First-principles data

compound  symmetry  functional  result  expt.
hexagonal Na2Se2  #194  r2SCAN+rVV10  entropy of lattice vibrations at 50 K 22.8 J/(mol K); entropy of lattice vibrations at 100 K 62.0 J/(mol K); entropy of lattice vibrations at 200 K 120.0 J/(mol K); entropy of lattice vibrations at 298 K 157.6 J/(mol K); entropy of lattice vibrations at 600 K 225.6 J/(mol K); entropy of lattice vibrations at 1000 K 276.4 J/(mol K)  NaSe (P-62m): standard entropy 62.8 J/(mol K) (298 K)
LiPd2Al4  R-3m  r2SCAN  hull distance 0.0 meV per atom; E_coh per atom 4.12 eV/atom; electronic density of states at the Fermi level N(EF) 0.29 per eV per atom; Sommerfeld parameter γ from the bare DOS at EF 4.83 mJ/(mol K²); crystal density 5.08 g/cc  -
orthorhombic Ca3NiCu2  #62  r2SCAN  hull distance 26 meV per atom; E_coh per atom 3.20 eV/atom; electronic density of states at the Fermi level N(EF) 0.54 per eV per atom; Sommerfeld parameter γ from the bare DOS at EF 7.68 mJ/(mol K²); crystal density 3.64 g/cc  -
tetragonal NiPtPd4Au2  #139  PBEsol+DMFT  coefficient of the T-linear term in the electronic heat capacity 21.336 mJ/(mol K²)  -